Calculated properties

EAM (force field) gives WTi4 [C2/m] a conventional cell volume (Z = 2) of 174.7 Å³.
PET-OMat-S (machine-learned potential) predicts that the barium gallium hydride BaGa2H2 [P-3m1] has a cell volume of 89.72 Å³ and a number of atoms in the cell of 5.
PET-OMat-S (machine-learned potential) gives YCu4P2 [P42/mnm] a unit cell volume (14 atoms) of 198.9 Å³ and a volume per atom of 14.21 Å³.
r²SCAN+D4 gives cubic Laves phase HoPt2 a unit-cell volume (Z = 8) of 438.0 Å³.
MACE-MPA-0 (machine-learned potential) predicts that LaCoAl5 intermetallic [P4/mmm] has a unit-cell volume (Z = 1) of 128.6 Å³.
PBEsol predicts that ScInAl2N4 [P3m1] has a conventional cell volume of 100.8 Å³ and a number of formula units Z of 1.
r²SCAN+U gives the praseodymium manganese oxide PrMn7O12 [C2/m] a unit cell volume (40 atoms) of 418.0 Å³.
PET-OMAD-S (machine-learned potential) predicts that the potassium fluoride KF [Fm-3m] has a cell volume V (8 atoms) of 149.6 Å³.
rigid-ion Morse (force field) predicts that GeO8Sn3 [Pmm2] has a unit cell volume of 271.5 Å³ and a number of formula units Z of 2.
r²SCAN predicts that NbAl intermetallic [Cmmm] has a cell volume V of 67.28 Å³, a number of formula units Z of 2 and a volume per atom of 16.82 Å³.
r²SCAN+rVV10 gives the potassium copper niobium sulfide K2CuNbS4 [Fddd] a cell volume V of 1635 Å³, a number of atoms in the cell of 64 and a volume per atom of 25.54 Å³.
r²SCAN gives Ca4Zn2Ni3Ru [Cm] a unit cell volume (Z = 2) of 384.6 Å³ and a volume per atom of 19.23 Å³.